{"formula": "ScNiGe2", "sg": "Immm", "xc": "r2SCAN", "convex hull distance ΔE_hull [meV/atom]": 17, "cohesive energy per atom [eV/atom]": 4.73, "electronic density of states at the Fermi level N(E_F) [per eV per atom]": 0.39, "band value of the electronic specific heat coefficient [mJ/(mol K²)]": 3.68, "density [g/cm3]": 6.42}
{"formula": "Ce4US5", "sg": "I4/m", "xc": "r2SCAN", "convex hull distance ΔE_hull [meV/atom]": 12, "cohesive energy per atom [eV/atom]": 5.83, "electronic density of states at the Fermi level N(E_F) [per eV per atom]": 0.85, "band value of the electronic specific heat coefficient [mJ/(mol K²)]": 20.0, "density [g/cm3]": 6.64, "energy of formation including the spin-orbit interaction [eV/atom]": -2.206}
{"formula": "Mg2Pd3Al2", "sg": "R-3m", "xc": "r2SCAN", "convex hull distance ΔE_hull [meV/atom]": 56, "cohesive energy per atom [eV/atom]": 4.00, "electronic density of states at the Fermi level N(E_F) [per eV per atom]": 0.27, "band value of the electronic specific heat coefficient [mJ/(mol K²)]": 4.48, "density [g/cm3]": 6.13}
{"formula": "Ba3ZnIn4", "sg": "Pmmn", "xc": "r2SCAN", "convex hull distance ΔE_hull [meV/atom]": 37, "cohesive energy per atom [eV/atom]": 2.68, "electronic density of states at the Fermi level N(E_F) [per eV per atom]": 0.45, "band value of the electronic specific heat coefficient [mJ/(mol K²)]": 8.56, "density [g/cm3]": 5.58}
{"formula": "HfZr5In3", "sg": "P6_3/mcm", "xc": "r2SCAN", "convex hull distance ΔE_hull [meV/atom]": 21, "cohesive energy per atom [eV/atom]": 4.98, "electronic density of states at the Fermi level N(E_F) [per eV per atom]": 1.05, "band value of the electronic specific heat coefficient [mJ/(mol K²)]": 22.14, "density [g/cm3]": 8.12, "energy of formation including the spin-orbit interaction [eV/atom]": -0.315}
{"formula": "Ti6TaSn", "sg": "Amm2", "xc": "r2SCAN", "convex hull distance ΔE_hull [meV/atom]": 104, "cohesive energy per atom [eV/atom]": 4.98, "electronic density of states at the Fermi level N(E_F) [per eV per atom]": 1.05, "band value of the electronic specific heat coefficient [mJ/(mol K²)]": 19.84, "density [g/cm3]": 6.86, "energy of formation including the spin-orbit interaction [eV/atom]": -0.071}
{"formula": "HfPd5Al4", "sg": "P4/mmm", "xc": "r2SCAN", "convex hull distance ΔE_hull [meV/atom]": 50, "cohesive energy per atom [eV/atom]": 4.96, "electronic density of states at the Fermi level N(E_F) [per eV per atom]": 0.42, "band value of the electronic specific heat coefficient [mJ/(mol K²)]": 10.0, "density [g/cm3]": 9.11, "energy of formation including the spin-orbit interaction [eV/atom]": -0.837}
{"formula": "ScHfRuRh", "sg": "F-43m", "xc": "r2SCAN", "convex hull distance ΔE_hull [meV/atom]": 43, "cohesive energy per atom [eV/atom]": 6.46, "electronic density of states at the Fermi level N(E_F) [per eV per atom]": 0.26, "band value of the electronic specific heat coefficient [mJ/(mol K²)]": 2.48, "density [g/cm3]": 10.64, "energy of formation including the spin-orbit interaction [eV/atom]": -0.929}